1. KAgBeCl₄ (P2₁/m): r2SCAN meta-GGA r2SCAN band gap without spin-orbit coupling 4.13 eV
2. bismuth oxide (Bi₂O₃) (I2₁3): r2SCANh calculated Eg (direct) 3.14 eV, mass density 6.56 g cm⁻³, ΔE vs. competing phases 249 meV atom⁻¹ [experiment: Bi2O3 (α (bismite), P21/c): density 9.371 g/cm³ (298 K, X-ray density); Bi2O3 (β, tetragonal, P-421c): band gap 2.58 eV]
3. AgCuS₂ (Pmmm): HSE06 hybrid DFT calculated Eg 0.00 eV
4. BaNiF₆(101̄0) [R3̄m]/HfZrO₄(001) [P2₁] [ferroelectric hafnia (100)] interface: r2SCAN+rVV10 work of separation 1.25 J/m2, minimum atom–atom distance between film and substrate 1.82 angstrom, interfacial dipole -0.55 eV
5. Fe6CoGe (R-3m): r2SCAN meta-GGA position of the reflectivity dip 400 nm, dip reflectance 46 %
6. AgCuAl2O4 (P-6m2): r2SCAN meta-GGA Vzz at the Ag nucleus -16.9 ×10²¹ V/m², Ag quadrupolar asymmetry parameter ηQ 0.00, Vzz at the Cu nucleus -7.60 ×10²¹ V/m², Cu quadrupolar asymmetry parameter ηQ 0.00, magnitude of CQ(Cu) 40.4 MHz, highest pure quadrupole resonance frequency of copper 20.2 MHz
7. magnesium hexafluorogermanate (MgGeF₆) (R3̄), absolute temperature 600 K: r2SCAN meta-GGA frequency at 50% cumulative lattice thermal conductivity 74 cm⁻¹, frequency at 90% cumulative lattice thermal conductivity 307 cm⁻¹
8. Fm-3m BaTe(100) on P4/nmm WO3(001): r2SCAN+rVV10 work of separation 0.39 J/m2, minimum atom–atom distance between film and substrate 2.70 angstrom, interfacial dipole -1.75 eV